First-principles data

crystal; symmetry; functional; Abbe number; spread in the absorption edge across light polarizations [eV]; ε_∞ (IPA); photovoltaic efficiency limit for an absorber thickness of 500 nm [%]; linear absorption coefficient at a wavelength of 589 nm [per μm]
rhombohedral Pb2ScNbO6; R3, rhombohedral; r²SCAN with independent particles and HSE06's gap; 20.9; 0.00; 5.62; 0.0; 0.00